Computed values

r2SCAN and HSE06 predicts that GdVO4 (space group I41/a) has a wavenumber of the most intense infrared band of 748 cm^-1, an IR intensity of the most intense mode of 3530 km/mol, a combined IR intensity of all vibrational modes of 6426 km/mol and a frequency of the highest polar LO mode of 928 cm^-1.
DFT (r2SCAN) predicts that SmBO3 (space group P-1, triclinic) has a wavenumber of the most intense infrared band of 1338 cm^-1, an IR intensity of the most intense mode of 1049 km/mol, a combined IR intensity of all vibrational modes of 4525 km/mol and a frequency of the highest polar LO mode of 1463 cm^-1.
DFT (r2SCAN) gives SrGaNbO5 (space group C2/c, monoclinic) a wavenumber of the most intense infrared band of 498 cm^-1, an IR intensity of the most intense mode of 1596 km/mol, a combined IR intensity of all vibrational modes of 10705 km/mol and a frequency of the highest polar LO mode of 801 cm^-1.
r2SCAN+U+rVV10 and HSE06 gives Co(H3PO4)2(H2PO4)2 (space group P-1) a wavenumber of the most intense infrared band of 2391 cm^-1, an IR intensity of the most intense mode of 10137 km/mol, a combined IR intensity of all vibrational modes of 41853 km/mol and a frequency of the highest polar LO mode of 3485 cm^-1.
r2SCAN and HSE06 gives BaPtIrO6 (space group P312, trigonal) a wavenumber of the most intense infrared band of 519 cm^-1, an IR intensity of the most intense mode of 3590 km/mol, a combined IR intensity of all vibrational modes of 7152 km/mol and a frequency of the highest polar LO mode of 664 cm^-1.
r2SCAN+U and HSE06 predicts that CsVF4 (space group P2/c, monoclinic) has a wavenumber of the most intense infrared band of 548 cm^-1, an IR intensity of the most intense mode of 626 km/mol, a combined IR intensity of all vibrational modes of 1942 km/mol and a frequency of the highest polar LO mode of 662 cm^-1.
r2SCAN and HSE06 gives TlFe2S3 (space group P2_1/m, monoclinic) a wavenumber of the most intense infrared band of 321 cm^-1, an IR intensity of the most intense mode of 532 km/mol, a combined IR intensity of all vibrational modes of 1096 km/mol and a frequency of the highest polar LO mode of 408 cm^-1.
r2SCAN+rVV10 and r2SCAN gives WOBr4 (space group I4) a wavenumber of the most intense infrared band of 734 cm^-1, an IR intensity of the most intense mode of 2790 km/mol, a combined IR intensity of all vibrational modes of 3671 km/mol and a frequency of the highest polar LO mode of 841 cm^-1.
r2SCAN+rVV10 and r2SCAN predicts that K2MoO2S2 (space group C2/c, monoclinic) has a wavenumber of the most intense infrared band of 850 cm^-1, an IR intensity of the most intense mode of 628 km/mol, a combined IR intensity of all vibrational modes of 2167 km/mol and a frequency of the highest polar LO mode of 909 cm^-1.
DFT (r2SCAN) predicts that Cu8GeS6 (space group Pmn21) has a wavenumber of the most intense infrared band of 417 cm^-1, an IR intensity of the most intense mode of 291 km/mol, a combined IR intensity of all vibrational modes of 2394 km/mol and a frequency of the highest polar LO mode of 460 cm^-1.
DFT (r2SCAN) gives KLuW2O8 (space group C2/c, monoclinic) a wavenumber of the most intense infrared band of 599 cm^-1, an IR intensity of the most intense mode of 1875 km/mol, a combined IR intensity of all vibrational modes of 11260 km/mol and a frequency of the highest polar LO mode of 944 cm^-1.
DFT (r2SCAN) gives Pr3WO6Cl3 (space group P6_3/m, hexagonal) a wavenumber of the most intense infrared band of 335 cm^-1, an IR intensity of the most intense mode of 2535 km/mol, a combined IR intensity of all vibrational modes of 9658 km/mol and a frequency of the highest polar LO mode of 667 cm^-1.
DFT (r2SCAN) predicts that Cd2Si2AsP3 (space group C2, monoclinic) has a wavenumber of the most intense infrared band of 475 cm^-1, an IR intensity of the most intense mode of 692 km/mol, a combined IR intensity of all vibrational modes of 2893 km/mol and a frequency of the highest polar LO mode of 497 cm^-1.
r2SCAN+rVV10 and r2SCAN predicts that PtSe2 (space group R-3m) has a wavenumber of the most intense infrared band of 222 cm^-1, an IR intensity of the most intense mode of 136 km/mol, a combined IR intensity of all vibrational modes of 136 km/mol and a frequency of the highest polar LO mode of 231 cm^-1.
DFT (r2SCAN) gives Sr3PdGa10O20 (space group C2/m, monoclinic) a wavenumber of the most intense infrared band of 541 cm^-1, an IR intensity of the most intense mode of 2480 km/mol, a combined IR intensity of all vibrational modes of 19612 km/mol and a frequency of the highest polar LO mode of 849 cm^-1.
DFT (r2SCAN) gives IrS2 (space group Pnma) a wavenumber of the most intense infrared band of 236 cm^-1, an IR intensity of the most intense mode of 56.8 km/mol, a combined IR intensity of all vibrational modes of 383 km/mol and a frequency of the highest polar LO mode of 478 cm^-1.
r2SCAN+rVV10 and r2SCAN gives C8H6CdCl2N4 (space group Cmcm, orthorhombic) a wavenumber of the most intense infrared band of 202 cm^-1, an IR intensity of the most intense mode of 134 km/mol, a combined IR intensity of all vibrational modes of 1508 km/mol and a frequency of the highest polar LO mode of 3231 cm^-1.